N2 Ti3 Zn1 [P6<sub>3</sub>/mmc] by anisotropic Eliashberg theory in PBEsol → superconducting transition temperature from anisotropic Eliashberg theory 1.7 K
Ti3NbN4 [I4/mmm] by anisotropic Eliashberg theory in PBEsol → superconducting transition temperature from anisotropic Eliashberg theory 18.1 K